DFT results

According to r2SCAN+SOC, Sr3CaCl4Br4 (Cm) (remark: doubtful: it includes the strain energy of another functional's geometry) has an energy of mixing from SrClBr and CaClBr in the P21/m structure of 3.666 meV/atom.